Compound  Space group  Functional  Remark  Result
Zr12Mn2CuAu  #65  vdW-DF3-opt2  -  unit cell volume (32 atoms) 631.4 Å³; volume per atom 19.73 Å³
Ti2W5  #12  DFT-PBEsol  -  unit cell volume (Z = 2) 219.0 Å³
Zr10Bi7  #162  DFT (r2SCAN)  -  unit cell volume 404.6 Å³; number of formula units Z 1
PbHgSSe  #123  DFT (r2SCAN)  -  unit cell volume 100.7 Å³; number of atoms in the cell 4; volume per atom 25.18 Å³
NbCo3Ge2  #194  DFT-PBEsol  -  unit cell volume 148.8 Å³; number of atoms in the cell 12; volume per atom 12.40 Å³
Ge3Sn  #160  DFT-PBE  -  unit cell volume (hexagonal axes) 323.4 Å³; number of formula units Z 3
MgZn5O6  #146  SevenNet-0 (machine-learned potential)  -  unit cell volume (hexagonal axes, 36 atoms) 445.7 Å³; volume per atom 12.38 Å³
AuAlSi2  #129  DFT (r2SCAN)  -  unit cell volume (Z = 2) 139.3 Å³
SiO2  #74  SG4  -  unit cell volume (24 atoms) 271.7 Å³
Pt5Ni  #123  HISS  doubtful  unit cell volume 87.65 Å³; number of atoms in the cell 6; volume per atom 14.61 Å³
Na  Im-3m  rVV10  -  unit cell volume (2 atoms) 69.30 Å³
MgLiP  P4/nmm  DFT (r2SCAN)  -  unit cell volume 95.30 Å³; number of atoms in the cell 6; volume per atom 15.88 Å³
L10 TaIr  -  MS2  -  unit cell volume 31.09 Å³; number of formula units Z 1; volume per atom 15.54 Å³
SnO2  Fd-3m  revPBE  -  unit cell volume (24 atoms) 712.2 Å³
SrPdSb  #194  DFT (r2SCAN)  -  unit cell volume 164.8 Å³; number of formula units Z 2
LiNiZnSi  #216  DFT (r2SCAN)  -  unit cell volume (16 atoms) 186.4 Å³
Sc3Te4  C2/m  DFT (LDA)  -  unit cell volume (14 atoms) 376.3 Å³; volume per atom 26.88 Å³
ZrTi2ZnIn2  I4/mmm  BEEF-vdW  -  unit cell volume 461.2 Å³; number of atoms in the cell 24; volume per atom 19.21 Å³
Hf2TaS3Se3  #146  rVV10  -  unit cell volume (hexagonal axes) 623.0 Å³; number of formula units Z 3
SbN9  R-3  PET-OMAD-S+D3(BJ) (machine-learned potential)  -  unit cell volume (hexagonal axes, 60 atoms) 803.6 Å³; volume per atom 13.39 Å³
MgZr3H8  #221  DFT (r2SCAN)  -  unit cell volume (Z = 1) 107.8 Å³
WPtAu  #129  DFT (r2SCAN)  -  unit cell volume 97.20 Å³; number of formula units Z 2; volume per atom 16.20 Å³
rock-salt ZrN  #225  vdW-DF-cx  -  unit cell volume (Z = 4) 95.04 Å³
MgAl3  #65  DFT-PBEsol  -  unit cell volume 139.8 Å³; number of atoms in the cell 8
UO3  #10  DFT (r2SCAN)  -  unit cell volume (20 atoms) 370.8 Å³
wurtzite GaP  -  PBE+D4  -  unit cell volume 80.85 Å³; number of atoms in the cell 4
B19 MoRh  -  DFT (r2SCAN)  -  unit cell volume 57.91 Å³; number of atoms in the cell 4
CoRhO3  Cmcm  PBE+U  -  unit cell volume 219.6 Å³; number of formula units Z 4
C17H15NO2  #2  r2SCAN+rVV10  -  unit cell volume (Z = 2) 633.5 Å³; volume per atom 9.050 Å³
Rb2Se2O3  #164  DFT (r2SCAN)  -  unit cell volume 332.8 Å³; number of formula units Z 2
IrSn4  #68  DFT (r2SCAN)  -  unit cell volume 464.7 Å³; number of formula units Z 4; volume per atom 23.23 Å³
NbRhAu  I4mm  DFT (r2SCAN)  -  unit cell volume 98.34 Å³; number of atoms in the cell 6